crystal, symmetry, system, method, remark, result
Ir3Cu, "P4/mmm, tetragonal", -, HISS, -, theoretical electronic band gap 0.00 eV
IrBr2Cl, C2/m, -, r2SCAN+rVV10, -, ΔHf -0.51 eV per atom
valentinite (antimony trioxide), -, Eu-on-Sb substitution, r2SCAN with HSE06 band edges, further charges may be stable, full width at half maximum of the emission band at 300 K for electron capture at charge 0 0.47 eV
Li6CuO4, "P4_2/nmc, tetragonal", -, DFT-r2SCAN, -, E_above_hull 55 meV atom⁻¹; cohesive energy 3.98 eV per atom; volumetric mass density 2.90 g/cm3
tungsten mononitride, "P6_3/mmc, hexagonal", -, HISS, -, N(E) within ~0.2 eV of EF 0.305 states/eV per atom; mean Fermi speed 10.26 10⁵ m/s
CdZn7S5Se3, "P3m1, trigonal", using the MgZn7S5Se3 cell parameters, DFT-r2SCAN, -, theoretical electronic band gap 1.42 eV
C18H8N4Se2, C2/m, at 1 GPa, r2SCAN+D3(BJ), -, N(E) within ~0.4 eV of EF 0.122 states/eV per atom
half-Heusler MgCuSb, -, -, BEEF-vdW, -, N(E) within ~0.2 eV of EF 0.159 states/eV per atom
L10 PtMn, -, +2.25% uniaxial deformation along [100], DFT-r2SCAN, -, magnetization M 0.00 μB per atom
As2PO5(OH) bilayer, -, -, r2SCAN+rVV10, -, separation work 0.201 J/m²; tangential interface stiffness (Kt) 17.4 GPa/nm; interlayer gap between outermost atomic planes 1.589 Å
Mg2Cd2CoCu3, "P4/mmm, tetragonal", 2/2 superlattice, DFT-r2SCAN, doubtful, volume 15.4 Å3/atom
ZnGaAlSe4, "I-4, tetragonal", -, DFT-HSE06, -, theoretical electronic band gap 2.80 eV